Ga1 Ir1 La3 (P-1) was studied in r²SCAN, where its Ga-site V_zz equals -3.32 ×10²¹ V/m², its quadrupole asymmetry parameter for gallium equals 0.22, its absolute value of eQV_zz/h at the gallium nucleus equals 13.7 MHz and its highest Ga NQR frequency equals 6.92 MHz.
FeCoNiAl (F-43m) was studied in r²SCAN, where its ω_p equals 6.80 eV, its Fermi velocity v_F (rms) equals 6.77 ×10⁵ m/s, its resistivity–mean free path product (ρλ) equals 9.80 ×10⁻¹⁶ Ω m² and its current spin polarisation P equals 89 %.
Within r²SCAN, Mn4 Nb5 V1 (P4/mmm) is found to have a 11 component of the elastic stiffness tensor in Voigt notation of 404 GPa, a 12 component of the elastic stiffness tensor in Voigt notation of 127 GPa, a 13 component of the elastic stiffness tensor in Voigt notation of 118 GPa, a 33 component of the elastic stiffness tensor in Voigt notation of 375 GPa, a 44 component of the elastic stiffness tensor in Voigt notation of 71.5 GPa and a 66 component of the elastic stiffness tensor in Voigt notation of 70.9 GPa.
Within r²SCAN+rVV10, Ba3PbTe4 (Pmmm) (remark: with spin-orbit coupling) is found to have a decomposition energy (negative if stable) of 31 meV atom⁻¹.
KLiCdSe2 (I-4m2) was studied in PET-OMAD-S (machine-learned potential), where its minimum optical phonon frequency ω_min at the Γ point (imaginary modes negative) equals 61.72 1/cm.
the Pnma YF3(010)/Pnma Sb2S3(100) heterojunction was studied in r²SCAN+rVV10 with HSE06 band edges, where its band offset VBM(film) − VBM(substrate) equals -4.49 eV and its band offset CBM(film) − CBM(substrate) equals 4.04 eV.
Pb2Cd3S3Se2 (R3m) was studied in TPSS, where its computed direct band gap equals 1.091 eV.
Within r²SCAN, Sc8Sn (I4/mmm) is found to have a maximum local spin magnetic moment μ_spin within a sphere of 0.43 Bohr magnetons and an energy of the most stable non-altermagnetic spin configuration with respect to the most stable altermagnetic one of -25 meV per magnetic atom.